Task: estimate the DFT-PBEsol result for MgCu (Cmcm) (on the lattice of MgZn).
Answer: density of states within about 0.2 eV of the Fermi level 0.360 states/eV per atom, mean Fermi velocity 9.234 10⁵ m/s, Drude plasma energy (mean over directions) 7.512 eV and resistivity times mean free path, ρλ (mean over directions) 9.142 10⁻¹⁶ Ω m²

Task: estimate the r2SCAN+rVV10 result for Fe5NiGa2 (I4/mmm, no. 139) (biaxially strained by -3% in the (100) plane, cell otherwise fixed).
Answer: density of states within about 0.2 eV of the Fermi level 0.487 states/eV per atom, spin polarisation near the Fermi level -65.06 %, largest spin moment on one atom 2.608 μB, energy relative to the unstrained cell 32.17 meV/atom and mean in-plane stress, positive in tension -15.86 GPa

Q: What does v2-sregTM give for ScIrCoSi (F-43m, no. 216)?
A: The density of states within about 0.2 eV of the Fermi level is 0.283 states/eV per atom, the mean Fermi velocity is 4.847 10⁵ m/s, the spin polarisation near the Fermi level is 96.07 % and the largest spin moment on one atom is 1.111 μB.

Q: What does DFT (LDA) give for CaYCdAg (F-43m, no. 216)?
A: The density of states within about 0.2 eV of the Fermi level is 0.688 states/eV per atom and the mean Fermi velocity is 4.685 10⁵ m/s.